First-principles data

Calculations on Ca2InTaO6 (P21/c) (at 600 K) with r2SCAN yield a frequency at 50% cumulative lattice thermal conductivity for 100 nm grains of 75 1/cm and a frequency at 90% cumulative lattice thermal conductivity for 100 nm grains of 298 1/cm. Calculations on Ca2Cu2Zn15 (R-3m) with r2SCAN yield a mean Bader basin volume V_Bader of Ca of 13.8 Å3, a mean Bader basin volume V_Bader of Cu of 15.0 Å3 and a mean Bader basin volume V_Bader of Zn of 15.8 Å3. Calculations on Sn4Mg7Ca3 (C2/m) with HSE06 yield a theoretical electronic band gap of 0.00 eV. Calculations on PdY2Te (R3m) with r²SCAN+rVV10 yield an absorptive part of the interband relative permittivity at 0.5 eV of 33, an absorptive part of the interband relative permittivity at 0.75 eV of 34, an absorptive part of the interband relative permittivity at 1 eV of 22, an absorptive part of the interband relative permittivity at 1.25 eV of 24, an absorptive part of the interband relative permittivity at 1.5 eV of 16 and an absorptive part of the interband relative permittivity at 2 eV of 6.5. Calculations on Al3CuCs2F12 (R-3m) with r2SCAN yield an atomic volume of 14.2 Å³ per atom. Calculations on L12 Pt3Fe (+0.8% biaxial strain in the (001) plane) with WC (remark: not the ground state) yield a DOS within ~0.2 eV of E_F of 1.153 states/eV per atom, a Fermi-surface average of v_F of 3.014 10⁵ m/s, a spin polarization P close to the Fermi level of -38.97 % and a largest atomic spin magnetic moment of 3.164 μ_B. As measured, unstrained Pt3Fe (Cu3Au type, Pm-3m) has an ordered moment of 3.3 μB (for Fe, 0 K, saturation moment). With r²SCAN+rVV10, we obtain for potassium μ-oxo-bis(pentachlororuthenate(IV)) (I4/mmm) a one-dimensional rms displacement of K atoms at 0 K of 0.070 Å, a one-dimensional rms displacement of Ru atoms at 0 K of 0.038 Å, a one-dimensional rms displacement of O atoms at 0 K of 0.053 Å and a one-dimensional rms displacement of Cl atoms at 0 K of 0.062 Å. Calculations on AgZnSb (C2/m) with HSE06 yield a theoretical energy gap including spin-orbit interaction of 0.00 eV. Calculations on AlB2-type zirconium diboride with HSE06 + SOC yield a ratio of electrical conductivity to relaxation time at 300 K without doping of 470 ×10¹⁸ per Ω m s, a ratio of electrical conductivity to relaxation time at 600 K without doping of 470 ×10¹⁸ per Ω m s and a ratio of electrical conductivity to relaxation time at 900 K without doping of 470 ×10¹⁸ per Ω m s. Calculations on LaAcK2O4 (P2/m) with r2SCAN yield a frequency of the lowest Γ-point optical mode (negative values denote imaginary frequencies) of 59.67 1/cm, a mean high-frequency relative permittivity of 3.420 and a n_∞ (orientational average) of 1.849. Calculations on conduction electrons in orthorhombic beryllium silicon nitride with r²SCAN + SOC yield an absolute Seebeck coefficient S(T = 600 K) at doping level N = 1e+18 cm⁻³ of -555 uV/K, an absolute Seebeck coefficient S(T = 600 K) at doping level N = 1e+19 cm⁻³ of -358 uV/K, an absolute Seebeck coefficient S(T = 600 K) at doping level N = 1e+20 cm⁻³ of -175 uV/K and an absolute Seebeck coefficient S(T = 600 K) at doping level N = 1e+21 cm⁻³ of -87 uV/K. With HSE06, we obtain for SrMg2N2 (P-3m1) a theoretical electronic band gap of 2.95 eV.